{"formula": "Tb2Ir2In", "sg": "C2/c", "case": "(11-1) surface", "xc": "r²SCAN", "surface formation energy [J m-2]": 1.26}
{"formula": "PdPtIn2", "sg": "P4/mmm", "xc": "r²SCAN", "imaginary dielectric function ε2 (interband only) at 3 eV": 8.6, "imaginary dielectric function ε2 (interband only) at 5 eV": 8.0}
{"formula": "monoclinic Bi3AcS6", "sg": "P21/m", "case": "Ac_Bi, 2e site at (0.81, 0.25, 0.52), most favorable growth conditions for the defect", "xc": "r2SCAN+rVV10 with HSE06 band edges", "remark": "further charges may be stable", "defect formation energy ΔHD,q (q = +2, EF = EV) [eV]": -0.12, "defect formation energy ΔHD,q (q = 0, EF = EV) [eV]": -0.07}
{"formula": "tetragonal Al5Rh4Fe", "sg": "P4/mmm", "xc": "r²SCAN", "bulk modulus K [GPa]": 190}
{"formula": "YbSi3", "sg": "I4/mmm", "xc": "r²SCAN", "L*": 83, "CIE a*": -1, "b* (CIELAB color)": 2, "C*": 2}
{"formula": "tetragonal FeNi2Si", "sg": "P4/mmm", "xc": "r²SCAN", "ρλ along the worst axis [×10⁻¹⁶ Ω m²]": 49.9}
{"formula": "orthorhombic IrBiY2O8", "sg": "Cmmm", "xc": "r²SCAN", "E_hull [meV/atom]": 39, "atomization energy per atom [eV/atom]": 5.49, "crystal density [g/cm³]": 7.15, "formation energy with SOC [eV/atom]": -2.095}
{"formula": "K3PaSn2S6", "sg": "C2/m", "case": "Sn vacancy, in the growth that favours it most", "xc": "r2SCAN+rVV10 with HSE06 band edges", "defect formation energy ΔHD,q (q = 0, EF = EV) [eV]": 1.33, "defect formation energy ΔHD,q (q = -2, EF = EV) [eV]": 2.10}